Calculated properties

According to optB88-vdW, a neutral Ba vacancy defect in orthorhombic barium sulfate (BaSO$_{4}$) (Pnma) (48-atom cell, from the pure elements) (remark: doubtful: it includes the strain energy of another functional's geometry) has a defect formation enthalpy ΔH$_{f}$ of 12.5 eV.